DFT results

DFT-r2SCAN gives Sc2Ir3Al9 (C2/c, #15) a Sc 3d orbital occupancy per atom of 2.0, a normalized first moment of the occupied Sc 3d projected density of states about E_F of -1.86 eV, an Ir 5d orbital occupancy per atom of 8.2, a normalized first moment of the occupied Ir 5d projected density of states about E_F of -3.36 eV, an Al 3p orbital occupancy per atom of 2.2 and a normalized first moment of the occupied Al 3p projected density of states about E_F of -3.75 eV.
r2SCAN + spin-orbit coupling predicts that ordered GeTe0.25Se0.75 (R3m, #160) (remark: The undoped crystal's own electrons and holes change the coefficient by 10 μV/K or more up to 10¹⁸ per cm³ at 300 K, up to 10¹⁹ at 600 K and up to 10²⁰ at 900 K, and the second set's often at heavier doping and lower temperature too. Those values hang on the gap, and on giving electrons and holes the same relaxation time. r2SCAN usually makes a gap too narrow. HSE06 gives these bands a gap of 0.21 eV) has a thermopower S (undoped, T = 300 K) of -31 μV/K, a thermopower S (undoped, T = 600 K) of -13 μV/K and a thermopower S (undoped, T = 900 K) of -3 μV/K.
r2SCAN+rVV10 predicts that BaSrAsBr (R3m, #160) has a mean atoms-in-molecules (AIM) charge on Ba of 1.35 e, a mean atoms-in-molecules (AIM) charge on Sr of 1.46 e, a mean atoms-in-molecules (AIM) charge on As of -1.94 e and a mean atoms-in-molecules (AIM) charge on Br of -0.87 e.
DFT-r2SCAN predicts that the (11-23) surface of AgAsO3 (R-3, #148) has a γ_surf of 0.53 J m⁻².
DFT-HSE06 predicts that Sr2RhTiO6 (C2/m, #12) has a largest absolute integrated magnetization in any Rh atomic sphere of 0.56 Bohr magnetons.
DFT-PBEsol predicts that Sc2S3 (Fddd, #70) has a lowest optical phonon frequency at Γ (imaginary shown as negative) of 76.13 cm⁻¹.
DFT-r2SCAN gives Pt2AuZn (P4/mmm, #123) a 450 nm reflectance of 55 %, a 550 nm reflectance of 60 %, a 633 nm reflectance of 57 % and a 650 nm reflectance of 57 %.
HSE06 + spin-orbit coupling predicts that Ag3BiCd2O6 (C2/m, #12) has a Seebeck coefficient along the maximum-conductivity direction at zero doping and T = 600 K of -396 μV/K, a Seebeck coefficient along the maximum-conductivity direction at zero doping and T = 900 K of -276 μV/K, a Seebeck coefficient S of the undoped material at 600 K along the axis of second-highest conductivity of -331 μV/K, a Seebeck coefficient S of the undoped material at 900 K along the axis of second-highest conductivity of -211 μV/K, an intrinsic thermopower along the third most conductive direction at 600 K of -326 μV/K and an intrinsic thermopower along the third most conductive direction at 900 K of -192 μV/K.
DFT-r2SCAN predicts that MgHf4Co5 (P4/mmm, #123) has a mass per unit volume of 11.45 g/cm³, a mean distance to the closest neighbouring atom of 2.653 Å, a unit-cell parameter a of 3.115 Å, a unit-cell edge length c of 15.44 Å and an average distance from the Hf site to its 8 nearest neighbors of 2.678 Å.
r2SCAN+rVV10 predicts that Fm-3m MnO(100) on I-42m Cu2HgSiTe4(001) has a work of separation of 0.68 J m⁻², a minimum distance across the interface d_min of 2.04 Å and an interfacial dipole of -0.67 eV.
HISS gives the (110) surface of Ti5Te4 (I4/m) (14.3 Å film) a workfunction of 3.90 eV.
DFT-r2SCAN gives PdAu5Zn4 (P4/mmm, #123) (remark: elastically unstable) a mass per unit volume of 14.3 g/cm³.